Simulation summary

Task: estimate the HSE06 hybrid DFT result for Sm₅Pt₂Te₂ [Cmcm, orthorhombic] (remark: 4f levels left out).
Answer: theoretical band gap 0.00 eV

Q: What does HISS give for PtNi₂Sn₄ [R3̄m, rhombohedral]?
A: The theoretical band gap is 0.00 eV.

Q: What does r2SCAN meta-GGA give for FeRu3 [I4/mmm] (remark: not the ground state)?
A: The theoretical band gap is 0.00 eV.

Q: What does HSE06 hybrid DFT give for C₂H₄O [P2₁/c, monoclinic]?
A: The theoretical band gap is 7.39 eV.

Task: estimate the HSEsol result for W₂Ti₂S₇Se [P3m1, trigonal].
Answer: theoretical band gap 0.00 eV

Task: estimate the HSE06 hybrid DFT result for CsNaSnO₃ [Cmcm, orthorhombic].
Answer: theoretical band gap 3.52 eV

Q: What does HSE06 hybrid DFT give for SrMoF₆ [I4/m, tetragonal] (+2% [110] uniaxial strain)?
A: The theoretical band gap is 2.24 eV.

Q: What does r2SCAN meta-GGA give for AgZn₂Al [Pmmn, orthorhombic]?
A: The theoretical band gap is 0.00 eV.

Task: estimate the HSE06 hybrid DFT result for rubidium hexafluoroniobate [R3̄, rhombohedral].
Answer: theoretical band gap 7.62 eV

Q: What does r2SCAN meta-GGA give for Cu₂ZnICl₃ [Cm, monoclinic]?
A: The theoretical band gap is 1.80 eV.

Q: What does r2SCAN+U give for Ra₃MnTa₂O₉ [P3̄m1, trigonal]?
A: The theoretical band gap is 3.02 eV.

Q: What does HSE06 hybrid DFT give for KCdAu₃(CN)₆ [P312, trigonal]?
A: The theoretical band gap is 2.97 eV.

Task: estimate the r2SCAN meta-GGA result for K₃InF₇ [Cm, monoclinic].
Answer: theoretical band gap 1.62 eV

Q: What does HSE06 hybrid DFT give for HoAsO [Imm2, orthorhombic] (remark: 4f levels left out)?
A: The theoretical band gap is 0.00 eV.

Task: estimate the r2SCAN+D3(BJ)-ATM result for TiSn₂TaS₈ [P2/m, monoclinic].
Answer: theoretical band gap 0.00 eV

Q: What does r2SCAN+U give for Ca₃V₂Si₄O₁₄ [C2/c, monoclinic]?
A: The theoretical band gap is 1.59 eV.

Q: What does HSE06 hybrid DFT give for Ti₂CF₂ MXene?
A: The theoretical band gap is 0.00 eV.

Q: What does HSE06 hybrid DFT give for CoRuAl [P3m1, trigonal]?
A: The theoretical band gap is 0.00 eV.

Q: What does revPBE0 give for CdZn₃SeTe₃ [R3m, rhombohedral] (pressure: 2 GPa)?
A: The theoretical band gap is 2.57 eV.

Q: What does HSE06 hybrid DFT give for C₃₀H₂₂Co₂N₄O₁₀ [P1̄, triclinic]?
A: The theoretical band gap is 3.45 eV.

Q: What does HSE06+D3(BJ) give for ZrSnS4 [C2/m]?
A: The theoretical band gap is 0.86 eV.

Q: What does HSE06 hybrid DFT give for Na₆SnO₅ [I4mm, tetragonal]?
A: The theoretical band gap is 3.44 eV.

Task: estimate the HSE06 hybrid DFT result for K₄Ce₃PuSe₈ [R3̄m, rhombohedral].
Answer: theoretical band gap 2.69 eV

Task: estimate the HSE06 hybrid DFT result for La₂ZnPdO₆ [P2₁/c, monoclinic].
Answer: theoretical band gap 3.03 eV

Q: What does HSE06 hybrid DFT give for MnCrI₄ [C2/m, monoclinic]?
A: The theoretical band gap is 1.56 eV.

Q: What does r2SCAN+rVV10 give for KPbGeBr₅ [C2/c, monoclinic]?
A: The theoretical band gap is 2.84 eV.

Q: What does HSE06 hybrid DFT give for Ca₂Cu₂AsSb [Pmma, orthorhombic]?
A: The theoretical band gap is 0.37 eV.

Task: estimate the HSE06 hybrid DFT result for MgNiGa₂(BO₃)₄ [P1̄, triclinic].
Answer: theoretical band gap 1.76 eV

Task: estimate the HSE06 hybrid DFT result for LaCuO₂ [P6₃/mmc, hexagonal].
Answer: theoretical band gap 3.82 eV

Q: What does r2SCAN meta-GGA give for Ni₂Mo₃Se₄ [P1̄, triclinic]?
A: The theoretical band gap is 0.00 eV.

Measurements on Tl3VS4 (I-43m) find an optical gap of 1.8 eV (optical transmittance edge).
Q: What does LC-ωPBE give for Tl3VS4 [I-43m] (on the r2SCAN+rVV10 structure)?
A: The theoretical band gap is 7.31 eV.

Task: estimate the HSE06 hybrid DFT result for Zr2HfGa5 [I4mm].
Answer: theoretical band gap 0.00 eV